Computed values

| Compound | Space group | System | Functional | Remark | Result |
|---|---|---|---|---|---|
| ordered GaAs₀.₄Sb₀.₆ | I4̄m2 | +0.8% uniaxial strain along [110] | MACE-MPA-0+D3(BJ) (machine-learned potential) | - | E(ε) − E(0) 0.216 meV/atom; tension-positive uniaxial stress 0.331 GPa |
| MgHgSi₂As₄ | I4̄ | - | HSE06 + SOC | - | intrinsic a-axis conductivity normalised by the relaxation time τ at 900 K 0.00072 ×10¹⁸ per Ω m s; undoped electrical conductivity over relaxation time along the c axis at 900 K 0.00039 ×10¹⁸ per Ω m s |
| intermetallic Ti₆W₅Al | Immm | - | EAM (force field) | - | volume 16.8 A^3/atom |
| In4Ga3P3As4 | R3m | +1.5% uniaxial strain along [0001] | PET-OMat-S (machine-learned potential) | without LO-TO splitting | highest Γ-point phonon frequency 332 cm^-1 |